Compound & Symmetry & Theory & Lifetime of electrons at 2 eV by G0W0 [fs] & Inelastic mean free path of electrons at 2 eV by G0W0 [nm] & Inelastic mean free path of electrons at 5 eV by G0W0 [nm] & Lifetime of holes at 2 eV by G0W0 [fs] & Inelastic mean free path of holes at 2 eV by G0W0 [nm] \\
\hline
NiAs-type ScTe & P6$_{3}$/mmc & G0W0 from r2SCAN & 1.52 & 0.4 & 0.6 & 15.9 & 7.2 \\